SrCaTeSe (R3m), electrons by HSE06+SOC => 600 K Seebeck coefficient when doped to 1e+18 carriers per cubic centimeter -573 uV/K, 600 K Seebeck coefficient when doped to 1e+19 carriers per cubic centimeter -376 uV/K, 600 K Seebeck coefficient when doped to 1e+20 carriers per cubic centimeter -188 uV/K, 600 K Seebeck coefficient when doped to 1e+21 carriers per cubic centimeter -57 uV/K
Al2SeS2 (I41md), positive charge carriers (holes) by r²SCAN+SOC => 600 K Seebeck coefficient when doped to 1e+18 carriers per cubic centimeter 772 uV/K, 600 K Seebeck coefficient when doped to 1e+19 carriers per cubic centimeter 574 uV/K, 600 K Seebeck coefficient when doped to 1e+20 carriers per cubic centimeter 376 uV/K, 600 K Seebeck coefficient when doped to 1e+21 carriers per cubic centimeter 181 uV/K